Simulation summary

Within RPBE, a (110)-oriented Mo2NbO6 surface in P42/mnm is found to have a ΔE_H (RPBE) of -0.55 eV. Within RPBE, the (100) surface of Ti7WC8 in Fm-3m (slab: large) is found to have a ΔE_H (RPBE) of -0.23 eV. Within RPBE, a (100)-oriented Al3Ga2ZnIr6 surface in Immm is found to have a ΔE_H (RPBE) of -0.56 eV, a ΔE_ads(OH) at the RPBE level of -0.24 eV and a DFT-RPBE adsorption energy of atomic hydrogen minus that of OH of -0.32 eV. Within RPBE, the (100) surface of PaPtSn in F-43m (slab: large) is found to have a ΔE_H (RPBE) of -0.19 eV, a ΔE_ads(CO) at the RPBE level of -1.53 eV and a DFT-RPBE adsorption energy of atomic hydrogen minus that of CO of 1.34 eV. Within RPBE, a (100)-oriented Hf3YBN3 surface in Pm-3m (slab: large) is found to have a ΔE_H (RPBE) of -0.26 eV, a ΔE_S (RPBE) of -1.73 eV and a RPBE adsorption energy of H relative to that of S of 1.47 eV.